Crystal; Space group; Theory; Result
rhombohedral intermetallic TaNbV3Al; R3m, No. 160; PBEsol; "cell volume V (hexagonal axes) 266.8 Å³; number of formula units Z 3; volume per atom 14.82 Å³"
monoclinic magnesium mercury selenide (Mg2HgSe3); Cc, No. 9; HSEsol; "unit cell volume 639.6 Å³; number of formula units Z 4"
orthorhombic intermetallic YCuNi4; Cmmm, No. 65; MACE-MPA-0 (machine-learned potential); volume of the conventional unit cell (Z = 2) 166.9 Å³
tetragonal strontium vanadium selenide (Sr3V2Se7); I4/mmm, No. 139; PBEsol; "unit cell volume (24 atoms) 587.1 Å³; volume per atom 24.46 Å³"